Simulation summary

Calculations on Cu2F8LaNa (space group I422, tetragonal) with r2SCAN meta-GGA yield an energy above hull of 14 meV/atom, a cohesive energy of 4.56 eV/atom and a density of 4.59 g/cm³.
Calculations on EuLa2S4 (space group I-42d, tetragonal) with r2SCAN meta-GGA yield a vibrational free energy (50 K) of 30 meV/atom, a vibrational free energy (100 K) of 26 meV/atom, a vibrational free energy (200 K) of 7 meV/atom, a vibrational free energy (298 K) of -24 meV/atom, a vibrational free energy (600 K) of -160 meV/atom and a vibrational free energy (1000 K) of -400 meV/atom.
With r2SCAN meta-GGA, we obtain for As2RhSc6 (space group P-62m, hexagonal) a magnetisation of 0.24 T and a spin polarisation at Fermi level of 38 %.
Calculations on Co3FeNi4 (space group Immm, orthorhombic) (under biaxial strain of -0.8% in the (100) plane) with r2SCAN meta-GGA yield a lattice constant a of 3.520 Å, a lattice constant b of 3.529 Å, a lattice constant c of 13.79 Å, a density of 9.063 g/cm³, a mean distance to the nearest neighbour of 2.448 Å and a shortest distance from Co to its first shell of neighbours of 2.458 Å.